{"compound": "Al1 In2 N4 Sc1", "space_group": "Cm", "method": "r²SCAN", "average Al-site bond length (6 nearest neighbors) [angstrom]": 2.144}